yttrium aluminum nitride (Y3AlN) in Pm-3m, #221 by r²SCAN => energy above hull 0.0 meV/atom, cohesive energy 5.21 eV/atom, states at Fermi level 0.40 per eV per atom, unenhanced Sommerfeld coefficient 4.70 mJ/(mol K²), density 4.71 g/cm³
cesium rubidium gold oxide (Cs5RbAu2O) in I4mm, #107 by r²SCAN => energy above hull 67 meV/atom, cohesive energy 2.03 eV/atom, states at Fermi level 0.73 per eV per atom, unenhanced Sommerfeld coefficient 15.39 mJ/(mol K²), density 5.00 g/cm³, formation energy with spin-orbit coupling -0.479 eV/atom
intermetallic Ca2Rh2ZnAl in Ibam, #72 by r²SCAN => energy above hull 86 meV/atom, cohesive energy 3.93 eV/atom, states at Fermi level 0.43 per eV per atom, unenhanced Sommerfeld coefficient 6.12 mJ/(mol K²), density 5.23 g/cm³
intermetallic Ca3In2Sn3 in Cmcm, #63 by r²SCAN => energy above hull 69 meV/atom, cohesive energy 3.15 eV/atom, states at Fermi level 0.53 per eV per atom, unenhanced Sommerfeld coefficient 9.92 mJ/(mol K²), density 5.12 g/cm³, formation energy with spin-orbit coupling -0.549 eV/atom
titanium tantalum aluminum carbide (Ti2TaAlC2) in P63/mmc, #194 by r²SCAN => energy above hull 0.0 meV/atom, cohesive energy 6.86 eV/atom, states at Fermi level 0.38 per eV per atom, unenhanced Sommerfeld coefficient 5.40 mJ/(mol K²), density 7.01 g/cm³, formation energy with spin-orbit coupling -0.838 eV/atom
lanthanum cobalt antimonide (La6Co13Sb) in I4/mcm, #140 by r²SCAN => energy above hull 16 meV/atom, cohesive energy 4.56 eV/atom, states at Fermi level 0.70 per eV per atom, unenhanced Sommerfeld coefficient 33.0 mJ/(mol K²), density 7.54 g/cm³, formation energy with spin-orbit coupling -0.179 eV/atom
scandium platinum silicide (ScPtSi) in P-6m2, #187 by r²SCAN => energy above hull 76 meV/atom, cohesive energy 5.99 eV/atom, states at Fermi level 0.34 per eV per atom, unenhanced Sommerfeld coefficient 2.43 mJ/(mol K²), density 8.91 g/cm³, formation energy with spin-orbit coupling -1.187 eV/atom
intermetallic Y2TiIr3 in P63/mmc, #194 by r²SCAN => energy above hull 0.0 meV/atom, cohesive energy 6.70 eV/atom, states at Fermi level 0.42 per eV per atom, unenhanced Sommerfeld coefficient 5.88 mJ/(mol K²), density 12.19 g/cm³, formation energy with spin-orbit coupling -0.977 eV/atom
intermetallic La4Ru2In5 in P2/m, #10 by r²SCAN => energy above hull 114 meV/atom, cohesive energy 4.13 eV/atom, states at Fermi level 0.67 per eV per atom, unenhanced Sommerfeld coefficient 17.3 mJ/(mol K²), density 7.37 g/cm³
La5InSe4 in I4/m by r2SCAN+rVV10 => energy above hull 26 meV/atom, cohesive energy 5.39 eV/atom, states at Fermi level 0.42 per eV per atom, unenhanced Sommerfeld coefficient 9.9 mJ/(mol K²), density 6.32 g/cm³
intermetallic WRh6Sn in P4/mmm, #123 by r²SCAN => energy above hull 0.0 meV/atom, cohesive energy 5.81 eV/atom, states at Fermi level 0.56 per eV per atom, unenhanced Sommerfeld coefficient 10.48 mJ/(mol K²), density 13.09 g/cm³, formation energy with spin-orbit coupling -0.318 eV/atom
intermetallic Gd2RhAu in Amm2, #38 by r²SCAN => energy above hull 8 meV/atom, cohesive energy 5.06 eV/atom, states at Fermi level 0.62 per eV per atom, unenhanced Sommerfeld coefficient 5.84 mJ/(mol K²), density 11.1 g/cm³, formation energy with spin-orbit coupling -0.848 eV/atom
intermetallic Y2RuAuGa4 in Amm2, #38 by r²SCAN => energy above hull 79 meV/atom, cohesive energy 4.33 eV/atom, states at Fermi level 0.55 per eV per atom, unenhanced Sommerfeld coefficient 10.32 mJ/(mol K²), density 8.39 g/cm³, formation energy with spin-orbit coupling -0.679 eV/atom
intermetallic FeNiPd14 in Amm2, #38 by r²SCAN => energy above hull 34 meV/atom, cohesive energy 4.20 eV/atom, states at Fermi level 0.97 per eV per atom, unenhanced Sommerfeld coefficient 36.6 mJ/(mol K²), density 11.37 g/cm³
intermetallic Y4Pt3Sn in Pmm2, #25 by r²SCAN => energy above hull 49 meV/atom, cohesive energy 5.78 eV/atom, states at Fermi level 0.73 per eV per atom, unenhanced Sommerfeld coefficient 13.68 mJ/(mol K²), density 9.38 g/cm³, formation energy with spin-orbit coupling -1.168 eV/atom
scandium hafnium nickel germanide (Sc2HfNi4Ge4) in Immm, #71 by r²SCAN => energy above hull 21 meV/atom, cohesive energy 5.14 eV/atom, states at Fermi level 0.61 per eV per atom, unenhanced Sommerfeld coefficient 15.8 mJ/(mol K²), density 8.10 g/cm³, formation energy with spin-orbit coupling -0.724 eV/atom